According to DFT (r2SCAN), cubic Ac2NiFeO6 (Fm-3m, No. 225) has a ρ_calc of 9.08 g/cm^3, an E_coh per atom of 5.98 eV/atom and a Fermi-level density of states of 0.03 per eV per atom.

At the DFT-PBE level, hexagonal MoFeP (P-62m, No. 189) shows a ρ_calc of 8.29 g/cm^3, an energy relative to competing phases of 37 meV atom⁻¹, an E_coh per atom of 5.48 eV/atom and a Fermi-level density of states of 0.99 per eV per atom.